Within PBE+D3(BJ), an ultrathin sheet of AlCl3 (aluminium chloride) (No. 12) (1 monolayer) is found to have a cleavage energy of 0.2 J/m².